Simulation summary

Crystal & Case & Theory & Average surface stress (f$_{xx}$ + f$_{yy}$)/2 (positive in tension) [N/m] \\
\hline
L12 Pt$_{3}$Co (110) surface & top layer half a plane of CoPt, then 2 Pt & r²SCAN & 2.7 \\